At the r2SCAN level, Ca3Rh6Sn5 in Pmmn shows a Ca 3d contribution to N(E_F) in states per eV per Ca atom of 0.20, a Rh 4d contribution to N(E_F) in states per eV per Rh atom of 0.33, a Sn 5s contribution to N(E_F) in states per eV per Sn atom of 0.026 and a Sn 5p contribution to N(E_F) in states per eV per Sn atom of 0.33. According to r2SCAN, Pu2Ti2O5Se2 in I4/mmm has a Pu 6d contribution to N(E_F) in states per eV per Pu atom of 0.029, a Pu 5f contribution to N(E_F) in states per eV per Pu atom of 0.21, a Ti 3d contribution to N(E_F) in states per eV per Ti atom of 0.10, an O 2p contribution to N(E_F) in states per eV per O atom of 0.003 and a Se 4p contribution to N(E_F) in states per eV per Se atom of 0.030. At the r2SCAN level, AgCr4SnSe8 in F-43m shows an Ag 4d contribution to N(E_F) in states per eV per Ag atom of 0.021, a Cr 3d contribution to N(E_F) in states per eV per Cr atom of 0.34, a Sn 5s contribution to N(E_F) in states per eV per Sn atom of 0.53, a Sn 5p contribution to N(E_F) in states per eV per Sn atom of 0.075 and a Se 4p contribution to N(E_F) in states per eV per Se atom of 0.17. At the r2SCAN+rVV10 level, Ta2NiSe4S2 in C2/m shows a Ni 3d contribution to N(E_F) in states per eV per Ni atom of 0.12, a Ta 5d contribution to N(E_F) in states per eV per Ta atom of 0.41, a Se 4p contribution to N(E_F) in states per eV per Se atom of 0.067 and a S 3p contribution to N(E_F) in states per eV per S atom of 0.045. According to r2SCAN, ScTiN2 in R-3m has a Sc 3d contribution to N(E_F) in states per eV per Sc atom of 0.25, a Ti 3d contribution to N(E_F) in states per eV per Ti atom of 0.84 and a N 2p contribution to N(E_F) in states per eV per N atom of 0.091. According to r2SCAN, Ti5Ni4Ru in P4/mmm has a Ti 3d contribution to N(E_F) in states per eV per Ti atom of 1.31, a Ni 3d contribution to N(E_F) in states per eV per Ni atom of 0.69 and a Ru 4d contribution to N(E_F) in states per eV per Ru atom of 0.25. At the r2SCAN level, PdPtZn2 in P4/mmm shows a Pd 4d contribution to N(E_F) in states per eV per Pd atom of 0.096, a Pt 5d contribution to N(E_F) in states per eV per Pt atom of 0.14 and a Zn 3d contribution to N(E_F) in states per eV per Zn atom of 0.008. According to r2SCAN, VMnB2 in Pnma has a V 3d contribution to N(E_F) in states per eV per V atom of 0.93, a Mn 3d contribution to N(E_F) in states per eV per Mn atom of 0.86 and a B 2p contribution to N(E_F) in states per eV per B atom of 0.081. According to r2SCAN, Cu3Au3Ga2 in R32 has a Cu 3d contribution to N(E_F) in states per eV per Cu atom of 0.090, an Au 5d contribution to N(E_F) in states per eV per Au atom of 0.079, a Ga 4s contribution to N(E_F) in states per eV per Ga atom of 0.080 and a Ga 4p contribution to N(E_F) in states per eV per Ga atom of 0.40. According to r2SCAN, La3PtAg2 in Cmmm has a La 5d contribution to N(E_F) in states per eV per La atom of 1.06, a La 4f contribution to N(E_F) in states per eV per La atom of 0.13, a Pt 5d contribution to N(E_F) in states per eV per Pt atom of 0.19 and an Ag 4d contribution to N(E_F) in states per eV per Ag atom of 0.074. According to r2SCAN, La2HfPt4Si3 in P-4m2 has a La 5d contribution to N(E_F) in states per eV per La atom of 0.73, a La 4f contribution to N(E_F) in states per eV per La atom of 0.11, a Hf 5d contribution to N(E_F) in states per eV per Hf atom of 1.05, a Pt 5d contribution to N(E_F) in states per eV per Pt atom of 0.26 and a Si 3p contribution to N(E_F) in states per eV per Si atom of 0.33. At the r2SCAN level, TaPd3Au in C2/m shows a Ta 5d contribution to N(E_F) in states per eV per Ta atom of 0.82, a Pd 4d contribution to N(E_F) in states per eV per Pd atom of 0.18 and an Au 5d contribution to N(E_F) in states per eV per Au atom of 0.11. At the r2SCAN level, Ni2IrZnB in P4/mmm shows a Ni 3d contribution to N(E_F) in states per eV per Ni atom of 0.20, an Ir 5d contribution to N(E_F) in states per eV per Ir atom of 0.17, a Zn 3d contribution to N(E_F) in states per eV per Zn atom of 0.001 and a B 2p contribution to N(E_F) in states per eV per B atom of 0.019. According to r2SCAN, YRh2Sn4 in Pnma has an Y 4d contribution to N(E_F) in states per eV per Y atom of 0.37, a Rh 4d contribution to N(E_F) in states per eV per Rh atom of 0.27, a Sn 5s contribution to N(E_F) in states per eV per Sn atom of 0.052 and a Sn 5p contribution to N(E_F) in states per eV per Sn atom of 0.17. According to r2SCAN, Pd7Pt in Fm-3m has a Pd 4d contribution to N(E_F) in states per eV per Pd atom of 1.44 and a Pt 5d contribution to N(E_F) in states per eV per Pt atom of 1.38. At the r2SCAN level, Ba8In3 in Pm-3m shows a Ba 5d contribution to N(E_F) in states per eV per Ba atom of 0.41, an In 5s contribution to N(E_F) in states per eV per In atom of 0.038 and an In 5p contribution to N(E_F) in states per eV per In atom of 0.93. According to r2SCAN, RhIr6Pt in P4/mmm has a Rh 4d contribution to N(E_F) in states per eV per Rh atom of 0.94, an Ir 5d contribution to N(E_F) in states per eV per Ir atom of 1.11 and a Pt 5d contribution to N(E_F) in states per eV per Pt atom of 0.74. At the r2SCAN level, Zr3BN in Cmcm shows a Zr 4d contribution to N(E_F) in states per eV per Zr atom of 0.71, a B 2p contribution to N(E_F) in states per eV per B atom of 0.27 and a N 2p contribution to N(E_F) in states per eV per N atom of 0.055. At the r2SCAN+rVV10 level, Zr2Te3 in C2/c shows a Zr 4d contribution to N(E_F) in states per eV per Zr atom of 1.07, a Te 5s contribution to N(E_F) in states per eV per Te atom of 0.005 and a Te 5p contribution to N(E_F) in states per eV per Te atom of 0.16. According to r2SCAN, ScMgNi4 in F-43m has a Sc 3d contribution to N(E_F) in states per eV per Sc atom of 0.26 and a Ni 3d contribution to N(E_F) in states per eV per Ni atom of 0.76. At the r2SCAN level, LaMgSn2 in I-42m shows a La 5d contribution to N(E_F) in states per eV per La atom of 0.19, a La 4f contribution to N(E_F) in states per eV per La atom of 0.040, a Sn 5s contribution to N(E_F) in states per eV per Sn atom of 0.013 and a Sn 5p contribution to N(E_F) in states per eV per Sn atom of 0.16. According to r2SCAN, YAgGa2Al in I-4m2 has an Y 4d contribution to N(E_F) in states per eV per Y atom of 0.42, an Ag 4d contribution to N(E_F) in states per eV per Ag atom of 0.042, a Ga 4s contribution to N(E_F) in states per eV per Ga atom of 0.011, a Ga 4p contribution to N(E_F) in states per eV per Ga atom of 0.15 and an Al 3p contribution to N(E_F) in states per eV per Al atom of 0.11. According to r2SCAN, Pd5AuBi2 in Pmma has a Pd 4d contribution to N(E_F) in states per eV per Pd atom of 0.30, an Au 5d contribution to N(E_F) in states per eV per Au atom of 0.072, a Bi 6s contribution to N(E_F) in states per eV per Bi atom of 0.048 and a Bi 6p contribution to N(E_F) in states per eV per Bi atom of 0.43. At the r2SCAN level, BaAu9In2 in R-3m shows a Ba 5d contribution to N(E_F) in states per eV per Ba atom of 0.39, an Au 5d contribution to N(E_F) in states per eV per Au atom of 0.090, an In 5s contribution to N(E_F) in states per eV per In atom of 0.16 and an In 5p contribution to N(E_F) in states per eV per In atom of 0.48. At the r2SCAN+rVV10 level, SrSn4Se8 in R-3m shows a Sr 4d contribution to N(E_F) in states per eV per Sr atom of 0.31, a Sn 5s contribution to N(E_F) in states per eV per Sn atom of 0.43, a Sn 5p contribution to N(E_F) in states per eV per Sn atom of 0.021 and a Se 4p contribution to N(E_F) in states per eV per Se atom of 0.36. At the r2SCAN level, Sr3Pd4Al7 in C2/m shows a Sr 4d contribution to N(E_F) in states per eV per Sr atom of 0.48, a Pd 4d contribution to N(E_F) in states per eV per Pd atom of 0.18 and an Al 3p contribution to N(E_F) in states per eV per Al atom of 0.40. At the r2SCAN level, VW7 in P4/mmm shows a V 3d contribution to N(E_F) in states per eV per V atom of 0.50 and a W 5d contribution to N(E_F) in states per eV per W atom of 0.26. At the r2SCAN+rVV10 level, Co3RhSe8 in C2/m shows a Co 3d contribution to N(E_F) in states per eV per Co atom of 0.70, a Rh 4d contribution to N(E_F) in states per eV per Rh atom of 0.53 and a Se 4p contribution to N(E_F) in states per eV per Se atom of 0.57. According to r2SCAN, Ag4AuSb in Pm has an Ag 4d contribution to N(E_F) in states per eV per Ag atom of 0.043, an Au 5d contribution to N(E_F) in states per eV per Au atom of 0.063, a Sb 5s contribution to N(E_F) in states per eV per Sb atom of 0.064 and a Sb 5p contribution to N(E_F) in states per eV per Sb atom of 0.44. According to r2SCAN, PdPuOTe2 in P4/nmm has a Pd 4d contribution to N(E_F) in states per eV per Pd atom of 0.32, a Pu 6d contribution to N(E_F) in states per eV per Pu atom of 0.11, a Pu 5f contribution to N(E_F) in states per eV per Pu atom of 3.16, an O 2p contribution to N(E_F) in states per eV per O atom of 0.067, a Te 5s contribution to N(E_F) in states per eV per Te atom of 0.025 and a Te 5p contribution to N(E_F) in states per eV per Te atom of 0.44. According to r2SCAN, Mg8InSn4 in Pm-3m has an In 5s contribution to N(E_F) in states per eV per In atom of 0.078, an In 5p contribution to N(E_F) in states per eV per In atom of 0.86, a Sn 5s contribution to N(E_F) in states per eV per Sn atom of 0.057 and a Sn 5p contribution to N(E_F) in states per eV per Sn atom of 0.13. According to r2SCAN, FeCo in P21/m has a Fe 3d contribution to N(E_F) in states per eV per Fe atom of 0.33 and a Co 3d contribution to N(E_F) in states per eV per Co atom of 0.39.